Computed values

formula & space group & theory & E$_{f}$ [eV/atom] \\
\hline
LiMn$_{3}$N & #221 & r2SCAN & -0.27 \\
PdOsCl7 & P42/mmc & r2SCAN & -0.58 \\
bismuth oxide iodate & #29 & r2SCAN & -0.79 \\
RbHgF4 & I41/a & r2SCAN & -1.92 \\
TlHgBr$_{3}$ & #62 & r²SCAN+rVV10 & -0.72 \\
LuAsS & Pnma & r2SCAN & -1.68 \\
ScCoSi & Pnma & r2SCAN & -0.78 \\
MgNiP & P213 & r2SCAN & -0.53 \\